First-principles data

SOGGA predicts that Ag3GeS4 [I-42m] has a unit-cell volume of 340.2 Å³ and a number of formula units Z of 2.
SG4 predicts that Y3Pd2Cu intermetallic [P4/mmm, no. 123] has a unit-cell volume (6 atoms) of 123.8 Å³ and a volume per atom of 20.64 Å³.
GGA-PBEsol predicts that La3Fe2AlO9 [Cmmm] has a unit-cell volume of 330.4 Å³ and a number of atoms in the cell of 30.
r²SCAN predicts that Fe2Sr2P2N [C2/m, no. 12] has a unit-cell volume of 257.9 Å³ and a number of atoms in the cell of 14.
HSE gives Al2CuLiSe2S2 [C2, no. 5] a unit-cell volume of 331.5 Å³ and a number of formula units Z of 2.
BEEF-vdW gives Pd6Si2P [P-6, no. 174] a unit-cell volume of 132.8 Å³ and a number of formula units Z of 1.
PET-OMat-S (machine-learned potential) gives MnFePtNi [P4mm] a unit-cell volume (Z = 1) of 52.56 Å³.
r²SCAN predicts that V4Pt5Au intermetallic [P4/mmm, no. 123] has a unit-cell volume of 145.0 Å³ and a number of atoms in the cell of 10.